Formula  Space group  Case  Functional  Remark  Result  expt.
Na3AsS3  P213  substitutional nitrogen impurity at the sulfur site (N_{S})  r²SCAN with HSE06 band edges  -  ZPL position for electron capture by a center of charge 0 1.61 eV; Franck–Condon relaxation energy on electron trapping by the 0 charge state 0.80 eV; mean phonon energy ħω for electron capture at q = 0 37 meV; lower bound to the Huang-Rhys S factor for electron capture at a centre in charge state 0 21.9; classical electron capture barrier ΔE_b (initial charge 0) 0.20 eV; PL peak position for radiative electron capture by the 0 charge state 0.80 eV  -
Mo6Fe4Zn3O24  P-1  -  r²SCAN+U  -  bulk modulus B_0 56 GPa  -
zinc blende AlAs  -  -  r2SCAN meta-GGA  signs depend on the cell's orientation  electro-optic coefficient r41 -0.96 pm/V  -
LaTeS  P4/nmm  -  r²SCAN+rVV10  -  mean net atomic charge of La from Bader analysis 1.83 e; mean net atomic charge of Te from Bader analysis -0.50 e; mean net atomic charge of S from Bader analysis -1.33 e  -
Mg5ZnO6  Amm2  -  PET-MAD-S 1.6+D3(BJ) (machine-learned potential)  -  Tr(κ_L)/3 at 300 K 30.66 W/(m K); average lattice thermal conductivity of the isotopically pure crystal at 300 K 31.95 W/(m K)  -
γ-TeO2  P212121  -  r2SCAN meta-GGA  -  shear modulus of elasticity 29 GPa; Young modulus 65 GPa  TeO2 (P41212): Young's modulus = 45 GPa; TeO2 (paratellurite, P41212): shear modulus = 20.4 GPa (298 K, isotropic average)
In3Fe2Sr  Cmcm  -  r2SCAN meta-GGA  -  largest sphere-integrated spin magnetic moment 2.88 μB; min E(other magnetic orders) − min E(altermagnetic orders) -301 meV per magnetic atom  -
PtNi2MnN  P4/mmm  -  r2SCAN meta-GGA  -  logarithmic volume derivative of the magnetic moment 1.33; K 209 GPa  -